First-principles data

| formula | space group | method | result |
|---|---|---|---|
| N2O3Zr3 | No. 15 | r2SCAN meta-GGA | volume of the unit cell 462.1 Å³; number of atoms in the cell 32 |
| titanium monosilicide | No. 123 | r2SCAN meta-GGA | volume of the unit cell 28.61 Å³; number of formula units Z 1 |
| BiTh | No. 166 | SOGGA11 | volume of the unit cell (hexagonal axes) 172.7 Å³; number of atoms in the cell 6 |
| cubic perovskite BaRuO3 | Pm-3m | MACE-MPA-0 (machine-learned potential) | volume of the unit cell 67.09 Å³; number of formula units Z 1; volume per atom 13.42 Å³ |
| Bi4Hg3Sb2 | No. 2 | r2SCAN+rVV10 | volume of the unit cell (Z = 2) 552.1 Å³ |
| CuGa2Si2 | No. 164 | r2SCAN meta-GGA | volume of the unit cell (Z = 16) 1419 Å³ |
| D019 Co3W | - | PET-OMat-S (machine-learned potential) | volume of the unit cell 92.18 Å³; number of formula units Z 2; volume per atom 11.52 Å³ |
| ScIn2GaO6 | R3 | SevenNet-l3i5 (machine-learned potential) | volume of the unit cell (hexagonal axes, Z = 3) 361.0 Å³ |
| AgNSc2Zr | No. 123 | r2SCAN meta-GGA | volume of the unit cell (5 atoms) 86.80 Å³; volume per atom 17.36 Å³ |
| Ca2O4V | No. 122 | r2SCAN+U | volume of the unit cell 416.9 Å³; number of formula units Z 4; volume per atom 14.89 Å³ |
| Ga4In2S3Se2Te | No. 8 | PET-OMat-S+D3(BJ) (machine-learned potential) | volume of the unit cell (Z = 2) 610.6 Å³; volume per atom 25.44 Å³ |
| CCaLa2 | No. 164 | r2SCAN meta-GGA | volume of the unit cell (4 atoms) 127.3 Å³ |
| B2FeRh3Ru2Sc2 | No. 55 | r2SCAN meta-GGA | volume of the unit cell (Z = 2) 260.4 Å³ |
| Au2In2Sb | No. 164 | DFT (PBEsol) | volume of the unit cell 117.5 Å³; number of formula units Z 1 |
| Hf3P5Ti | No. 8 | PET-MAD-S 1.6 (machine-learned potential) | volume of the unit cell 334.5 Å³; number of atoms in the cell 18 |
| hafnium selenite | No. 147 | r2SCAN+rVV10 | volume of the unit cell 134.4 Å³; number of atoms in the cell 9 |